Calculated properties

formula & symmetry & system & functional & remark & result \\
\hline
La2Zn2PSbO2 & No. 99 & uniaxial strain ε = +3% along [100] & PET-OMAD-S (machine-learned potential) & - & lowest optical phonon at the zone centre (negative if imaginary) 43.66 cm⁻¹ \\
TiRhIrIn & No. 216 & - & DFT (r2SCAN) & - & plasma frequency 3.11 eV; rms Fermi velocity 3.43 ×10⁵ m/s; resistivity times mean free path 18.4 ×10⁻¹⁶ Ω m²; spin polarisation of current 52 % \\
Ca2TiO4 & No. 62 & - & DFT (r2SCAN) & - & mean phonon frequency (Ca) 224 cm-1; mean phonon frequency (Ti) 382 cm-1; mean phonon frequency (O) 411 cm-1 \\
Bi5Ir2O12 & C2/m & - & DFT (r2SCAN) & - & bulk modulus 121 GPa \\
Sc5Ir4Au & No. 123 & - & DFT (r2SCAN) & - & interband ε2 (0.5 eV) 50; interband ε2 (0.75 eV) 70; interband ε2 (1 eV) 63; interband ε2 (1.25 eV) 39; interband ε2 (1.5 eV) 23; interband ε2 (2 eV) 10 \\
Si-N-O glass (40 at.% N and 20 at.% O, balance Si) & - & native O interstitial, averaged over sites & hybrid DFT (HSE06) & this method missed its lab check in oxides; a learned potential made the glass & vertical level above valence band (charge -1 to -2) 3.38 eV; vertical level below conduction band (charge -1 to -2) 1.20 eV \\
K2Zn2O3 & P21/c & - & DFT (r2SCAN) & - & calculated least direct gap 2.03 eV \\
Cu3PSe2S2 & No. 31 & at T = 300 K & DFT (r2SCAN) & - & median free path (heat carriers) 95 nm; median speed (heat carriers) 2.4 km/s; median lifetime (heat carriers) 25 ps \\
IO2F (iodine dioxide fluoride) & No. 19 & - & r2SCAN+rVV10 & - & mean Bader basin volume (I) 14.3 Å³; mean Bader basin volume (O) 14.3 Å³; mean Bader basin volume (F) 14.0 Å³ \\
SrMgH4 & No. 36 & - & DFT (r2SCAN) & - & rms displacement at 298 K (H, a) 0.164 Å; rms displacement at 298 K (H, b) 0.187 Å; rms displacement at 298 K (H, c) 0.167 Å \\
Ag6ZnSb & No. 123 & - & DFT (r2SCAN) & - & absorption of a small sphere in water (400 to 700 nm) 22 μm²/μm³; absorption of a small sphere in water (700 to 1350 nm) 2.4 μm²/μm³ \\
Ga3AlSe4 & P63mc & at 600 K & r2SCAN+rVV10 & - & cubic forces at classical thermal displacements percent of harmonic 24; four phonon percent of heat carrying phonons scattering 16; tunnelling percent of conductivity 1 \\
LiInRh4O8 & F-43m & at 600 K & DFT (r2SCAN) & - & frequency below which heat is carried in 100 nm grains (50%) 89 cm-1; frequency below which heat is carried in 100 nm grains (90%) 239 cm-1 \\
NbPtGe(001) slab & No. 62 & 3.7 Å thick & hybrid DFT (HSE06) & doubtful & work function 4.34 eV \\
MoPd4Cu & No. 47 & - & DFT (r2SCAN) & - & bulk modulus 203 GPa \\
La6As3P2Te & No. 12 & - & r2SCAN+rVV10 & - & elastic constant (C44) 70.9 GPa; elastic constant (C55) 36.6 GPa; elastic constant (C66) 32.3 GPa; elastic constant (C15) 18.0 GPa; elastic constant (C25) -9.4 GPa; elastic constant (C35) -7.8 GPa \\
NbPt6Zn & No. 123 & - & SevenNet-0 (machine-learned potential) & - & shear modulus (Hill average) 48.46 GPa; Young's modulus (Hill average) 135.5 GPa; elastic constant C11 267.0 GPa; elastic constant C12 197.2 GPa; elastic constant C13 195.6 GPa; elastic constant C33 271.3 GPa \\
Cs6Li9S2Br13 & No. 8 & near configuration & hybrid DFT (HSE06) & - & lattice constant a 15.48 Å; lattice constant b 13.44 Å; lattice constant c 10.03 Å; shortest distance between the two S atoms 2.129 Å \\
WIr2Si2 & No. 164 & - & DFT (LDA) & - & volume 14.4 Å³/atom \\
KNaZnP2O7 & No. 14 & - & DFT (r2SCAN) & - & electron density of states mass 0.53 m_e; effective density of conduction states at 300 K 9.6e+18 per cm³; distance to the next conduction band 0.84 eV; hole mass 12 m_e; hole density of states mass 14 m_e; effective density of valence states at 300 K 1.3e+21 per cm³ \\
InSbSe & No. 8 & - & r2SCAN + SOC & - & undoped conductivity over relaxation time (best conducting, 600 K) 6e-05 ×10¹⁸ per Ω m s; undoped conductivity over relaxation time (best conducting, 900 K) 0.0048 ×10¹⁸ per Ω m s; undoped conductivity over relaxation time (second, 600 K) 3.7e-05 ×10¹⁸ per Ω m s; undoped conductivity over relaxation time (second, 900 K) 0.0035 ×10¹⁸ per Ω m s; undoped conductivity over relaxation time (third, 600 K) 3.7e-05 ×10¹⁸ per Ω m s; undoped conductivity over relaxation time (third, 900 K) 0.0033 ×10¹⁸ per Ω m s \\
La2O2(SO4) & C2/c & - & DFT (r2SCAN) & - & vibrational free energy (50 K) 76 meV/atom; vibrational free energy (100 K) 74 meV/atom; vibrational free energy (200 K) 63 meV/atom; vibrational free energy (298 K) 45 meV/atom; vibrational free energy (600 K) -44 meV/atom; vibrational free energy (1000 K) -215 meV/atom \\
ordered ZnGa0.5Al0.5 & No. 123 & - & DFT (r2SCAN) & - & nearest neighbours (Ga–Al) 2.79 Å; nearest neighbours (Zn–Zn) 2.79 Å \\
D0a TaNi3 & - & at T = 600 K & DFT (r2SCAN) & - & median free path (heat carriers) 9.1 nm; median speed (heat carriers) 2.4 km/s; median lifetime (heat carriers) 3.9 ps \\